SrNiAuCd (R3m) | DFT (PBEsol) | unit cell volume (hexagonal axes, Z = 3): 273.4 Å³ | volume per atom: 22.79 Å³
NiAs-type ScTe | DFT (PBE) | unit cell volume (Z = 2): 102.7 Å³ | volume per atom: 25.67 Å³
Li2PbUCl8 (P-1) | r²SCAN+U | unit cell volume (Z = 1): 346.1 Å³
SrCu₂Ga (R3̄m, rhombohedral) | SCAN | unit cell volume (hexagonal axes, 12 atoms): 245.0 Å³ | volume per atom: 20.42 Å³
Pd₇GeSi₆ (P4/mmm, tetragonal) | MACE-MPA-0 (machine-learned potential) | unit cell volume: 204.3 Å³ | number of formula units Z: 1 | volume per atom: 14.59 Å³
Na₂BeCoO₄ (Pc, monoclinic) | DFT (r2SCAN) | unit cell volume: 185.0 Å³ | number of formula units Z: 2
RhPt₅Ni₄ (P4/mmm, tetragonal) | DFT (PBEsol) | unit cell volume: 131.0 Å³ | number of atoms in the cell: 10
CrBr3 (R-3) | DFT (LDA) | unit cell volume (hexagonal axes): 576.1 Å³ | number of formula units Z: 6 | volume per atom: 24.00 Å³
Ni2AgSb (Fm-3m) | SCAN | unit cell volume: 228.3 Å³ | number of atoms in the cell: 16
Li₅Ni₂(PO₄)₃ (P2₁/m, monoclinic) | r²SCAN+U | unit cell volume (Z = 2): 467.7 Å³ | volume per atom: 10.63 Å³
Hg₄Sn₄S₂Te₅Se (P2/m, monoclinic) | DFT (PBEsol) | unit cell volume: 423.2 Å³ | number of formula units Z: 1
BaSrTiTe₄ (P2₁/m, monoclinic) | PBE0+SOC | unit cell volume (Z = 2): 521.3 Å³ | volume per atom: 37.23 Å³
InAl₃N₃P (Pm, monoclinic) | DFT (r2SCAN) | unit cell volume (Z = 1): 109.7 Å³
cubic BAs | PBEsol+D3 | unit cell volume: 109.6 Å³ | number of formula units Z: 4
AlB2-type VB₂ | DFT (r2SCAN) | unit cell volume (Z = 1): 23.28 Å³ | volume per atom: 7.760 Å³
cubic Laves phase LaNi₂ | HSEsol | unit cell volume (Z = 8): 377.4 Å³
ZrSn2S5Se (P3m1) | r²SCAN+D3(BJ) | unit cell volume (Z = 1): 210.8 Å³ | volume per atom: 23.43 Å³
NaGaZr₂O₆ (P4/mmm, tetragonal) | MACE-MPA-0 (machine-learned potential) | unit cell volume: 146.5 Å³ | number of formula units Z: 1 | volume per atom: 14.65 Å³
Co (Fm-3m) | DFT (PBE) | unit cell volume: 43.57 Å³ | number of atoms in the cell: 4
ZnInPTe (R3m, rhombohedral) | r²SCAN+rVV10 | unit cell volume (hexagonal axes, 12 atoms): 320.9 Å³
Zr₃Rh₂NiGa₃ (P6̄2m, hexagonal) | BEEF-vdW | unit cell volume (Z = 1): 152.1 Å³ | volume per atom: 16.90 Å³
ZnHfO₃ (Amm2, orthorhombic) | DFT (PBEsol) | unit cell volume: 167.7 Å³ | number of atoms in the cell: 10
NaBeTiTe₃ (P2₁/m, monoclinic) | r²SCAN+rVV10 | unit cell volume (Z = 2): 313.9 Å³ | volume per atom: 26.16 Å³
ScNiGe (P-62m) | DFT (PBEsol) | unit cell volume: 134.8 Å³ | number of formula units Z: 3